First-principles data

formula & space group & theory & result \\
\hline
Ni₃MgSi₂ & P6/mmm & DFT-r2SCAN & on-site magnetic moment m_Ni 0.08 μB \\
NbCoRuSn & F-43m & DFT-r2SCAN & on-site magnetic moment m_Nb 0.12 μB; on-site magnetic moment m_Co 1.69 μB; on-site magnetic moment m_Ru 0.26 μB \\
PtPd₂RhFe₂ & Pmc2₁ & DFT-r2SCAN & on-site magnetic moment m_Rh 0.96 μB; on-site magnetic moment m_Pt 0.46 μB \\
VFeCoPt & Pmmm & DFT-r2SCAN & on-site magnetic moment m_V -1.86 μB; on-site magnetic moment m_Fe 2.79 μB; on-site magnetic moment m_Co 1.42 μB; on-site magnetic moment m_Pt 0.05 μB \\
V₃NiS₆ & P-1 & DFT-r2SCAN & on-site magnetic moment m_Ni -1.17 μB \\
Co₂MgSc₃ & P4/mmm & DFT-r2SCAN & on-site magnetic moment m_Mg 0.05 μB; on-site magnetic moment m_Co 1.32 μB \\
FeNi12Ga3 & P4/mmm & DFT-r2SCAN & on-site magnetic moment m_Fe 3.20 μB \\
Pu₂ClF₄ & R-3m & DFT-r2SCAN & on-site magnetic moment m_Pu 4.83 μB \\
CoBiRbF₆ & P3 & r2SCAN+U & on-site magnetic moment m_Co 2.63 μB \\
NiPbK₂O₄ & C2 & r2SCAN+U & on-site magnetic moment m_Ni 1.63 μB \\
RaCmCl₅ & C2/c & r2SCAN+rVV10 & Cm magnetic moment 6.72 μB \\
Ta₆PuCl₁₈ & R-3 & r2SCAN+U & on-site magnetic moment m_Pu 4.73 μB; on-site magnetic moment m_Ta -0.06 μB \\
Ru₃AgO₁₂ & R3c & DFT-r2SCAN & on-site magnetic moment m_Ag -0.03 μB; on-site magnetic moment m_Ru 0.13 μB \\
NpY₆O₁₂ & R-3 & r2SCAN+U & on-site magnetic moment m_Np 1.06 μB \\
V2RhPt5 & Amm2 & DFT-r2SCAN & on-site magnetic moment m_Rh -0.40 μB \\
CuCo₄Nb & F-43m & DFT-r2SCAN & on-site magnetic moment m_Nb -0.56 μB; on-site magnetic moment m_Co 1.72 μB; on-site magnetic moment m_Cu -0.05 μB \\